First-principles data

Within r²SCAN+rVV10, Cs2TeI6 in Fm-3m is found to have an energy separation ΔE to the next valence band of 0.00 eV.
Within AMSET without the carriers' screening of phonons (r²SCAN's bands fitted to HSE06's, with spin-orbit coupling), Sn2Mg7Sb2 in Fd-3m (temperature: 300, bands: hse06, carriers: electrons, doping: 19) is found to have an AMSET electron drift mobility at room temperature of 175 cm2/V·s, an AMSET-calculated n-type mobility at room temperature along the axis with the second-highest mobility of 175 cm2/V·s, a Fröhlich scattering fraction for electrons in the impurity-free crystal at room temperature of 99 %, a polar optical phonon scattering rate of electrons in the pure crystal at room temperature of 41.9 per ps, an AMSET carrier mobility at an n-type doping level of 10¹⁹ cm⁻³ and T = 300 K of 133 cm2/V·s and an electrical conductivity at an electron concentration of 10¹⁹ cm⁻³ and 300 K (AMSET) of 213 S/cm.
Within r²SCAN, Al5N3PAs in Imm2 is found to have a maximum distance from As to its first-shell neighbors of 2.349 angstrom.
Within r²SCAN, InPtTm in P-62m is found to have a bulk modulus B of 116 GPa.
argyrodite Ag7PS6 was studied in r²SCAN shifted to the HSE06 gap, where its 589 nm absorption coefficient due to k-conserving transitions equals 2.3 per μm and its photovoltaic efficiency limit of a 0.5 μm film from direct optical transitions equals 21.8 %.
Within r²SCAN, AuPd4Ti4 in I4/mmm is found to have a V/N of 15.7 Å3/atom.
In3AuAgPdY3 in P-6 was studied in r²SCAN, where its total DOS at the Fermi energy calculated with SOC equals 0.38 per eV per atom.
Within rev-vdW-DF2, La2Te2S in R-3m (-1.5% biaxial strain in the (0001) plane) is found to have a harmonic mean of the directional hole effective masses of 0.566 m_0, an E(ε) − E(0) of 3.074 meV atom⁻¹ and a ⟨σ∥⟩ (tension positive) of -0.935 GPa.